{"formula": "triclinic C₁₂H₁₀Cl₂HgN₂", "sg": "P1̄", "xc": "r2SCAN+rVV10", "conduction-band effective mass [mₑ]": 2.30}
{"formula": "Ca3Mg2Cu2As4", "sg": "P-3m1", "xc": "DFT-r2SCAN", "conduction-band effective mass [mₑ]": 0.43}
{"formula": "n = 3 Ruddlesden-Popper Ca₄Mn₃O₁₀", "xc": "r2SCAN+U", "conduction-band effective mass [mₑ]": 0.54}
{"formula": "Co6OF11", "sg": "C2", "xc": "r2SCAN+U", "conduction-band effective mass [mₑ]": 13.00}
{"formula": "rhombohedral Li₃Y₃NpTe₈", "sg": "R3̄m", "xc": "r2SCAN+rVV10", "conduction-band effective mass [mₑ]": 4.30}
{"formula": "triclinic In₂GaBNP₃", "sg": "P1", "xc": "DFT-r2SCAN", "conduction-band effective mass [mₑ]": 0.16}
{"formula": "trigonal MnSnWO₆", "sg": "P3̄1c", "xc": "r2SCAN+U", "conduction-band effective mass [mₑ]": 0.87}
{"formula": "rhombohedral CsLi₂BiI₆", "sg": "R3̄", "xc": "r2SCAN+rVV10", "conduction-band effective mass [mₑ]": 2.60}
{"formula": "K2Pt(OH)6", "sg": "P-3", "xc": "r2SCAN+rVV10", "conduction-band effective mass [mₑ]": 2.30}
{"formula": "tetragonal Ba₂HFCl₂", "sg": "P4̄m2", "xc": "r2SCAN+rVV10", "conduction-band effective mass [mₑ]": 0.57}
{"formula": "monoclinic Tl₂TcBr₂F₄", "sg": "C2/m", "xc": "r2SCAN+rVV10", "conduction-band effective mass [mₑ]": 3.80}
{"formula": "rhombohedral In₃GaAlN₅", "sg": "R3m", "xc": "DFT-r2SCAN", "conduction-band effective mass [mₑ]": 0.08}
{"formula": "monoclinic Y₄Te₃S₄", "sg": "C2/m", "xc": "r2SCAN+rVV10", "conduction-band effective mass [mₑ]": 0.41}
{"formula": "rhombohedral caesium metaborate (CsBO₂)", "sg": "R3̄c", "xc": "DFT-r2SCAN", "conduction-band effective mass [mₑ]": 0.54}
{"formula": "YScCS", "sg": "P63mc", "xc": "DFT-r2SCAN", "conduction-band effective mass [mₑ]": 0.33}
{"formula": "FeAs2", "sg": "Pnnm", "xc": "DFT-r2SCAN", "conduction-band effective mass [mₑ]": 1.40}
{"formula": "ZrTiIr2Bi2", "sg": "Pm", "xc": "DFT-r2SCAN", "conduction-band effective mass [mₑ]": 0.17}
{"formula": "monoclinic AgBi₃O₆", "sg": "P2/m", "xc": "DFT-r2SCAN", "remark": "doubtful: two programs disagree under PBEsol", "conduction-band effective mass [mₑ]": 2.10}
{"formula": "monoclinic Na₄CdZnSi₄O₁₂", "sg": "C2", "xc": "DFT-r2SCAN", "conduction-band effective mass [mₑ]": 0.54}
{"formula": "RbKSe5", "sg": "Cm", "xc": "DFT-r2SCAN", "conduction-band effective mass [mₑ]": 0.57}
{"formula": "rhombohedral K₃Bi₃SnO₈", "sg": "R3̄m", "xc": "DFT-r2SCAN", "conduction-band effective mass [mₑ]": 0.54}
{"formula": "tetragonal Al₄P₃Sb", "sg": "P4̄m2", "case": "on the lattice of Al4As3Sb", "xc": "DFT-r2SCAN", "remark": "doubtful", "conduction-band effective mass [mₑ]": 0.31}
{"formula": "tetragonal RbNa₂TcO₄", "sg": "I4̄", "xc": "DFT-PBEsol", "conduction-band effective mass [mₑ]": 2.75}
{"formula": "triclinic C₄H₈N₃O₄P", "sg": "P1", "case": "at 3 GPa", "xc": "rVV10", "remark": "doubtful", "conduction-band effective mass [mₑ]": 2.22}